DFT results

formula, space group, system, method, remark, result
amorphous Al0.4O0.6, -, "O-site Br, ⟨…⟩ over sites", DFT-r2SCAN, the same calculation in HSE06 failed its lab check; a learned potential made the glass, transition level above valence band (+1/0) 4.17 eV; transition level above valence band (0/-1) 3.78 eV; transition level above valence band (+1/-1) 3.97 eV
Ba3NaO6Ta, "R-3c, rhombohedral", Na on the Ba site, DD-RSH-CAM, further charges may be stable, transition level above valence band (+1/-1) 1.90 eV; transition level below conduction band (+1/-1) 4.44 eV
OZn, -, Zn-site Li neighboring a Zn monovacancy, DFT-HSE06, -, transition level above valence band (-2/-3) 2.01 eV; transition level below conduction band (-2/-3) 0.52 eV
Zn2SnSiP4, I-4, "Li on Zn's site, site 2c at 0 0.5 0.25", DFT-HSE06, -, transition level above valence band (0/-1) 0.04 eV; transition level below conduction band (0/-1) 1.91 eV
AgCuAl2Te4, I-42m, N on Te's site, r2SCAN+rVV10 with HSE06 band edges, -, transition level above valence band (0/-1) 0.07 eV; transition level below conduction band (0/-1) 1.42 eV
As4CdGa4S, "R3m, rhombohedral", H interstitial, DFT-HSE06, -, transition level above valence band (+1/-1) 1.02 eV; transition level below conduction band (+1/-1) 0.22 eV
Ag2AlBS4, "I-4, tetragonal", "Ag monovacancy, Wyckoff 2c, x = 0, y = 0.5, z = 0.25", DFT-HSE06, -, transition level above valence band (0/-1) 0.18 eV; transition level below conduction band (0/-1) 3.05 eV
orthorhombic SeSn, "Pnma, orthorhombic", Sn-site Li, DFT-HSE06, -, transition level above valence band (0/-1) 0.00 eV; transition level below conduction band (0/-1) 1.04 eV